formula; symmetry; theory; MFA critical temperature T_c [K]; Weiss temperature [K]; magnon bandwidth [meV]; spin-wave velocity along the fastest direction [km/s]
SrAgMgF6; P42nm, tetragonal; r²SCAN; 14; -13; 7.5; 6.0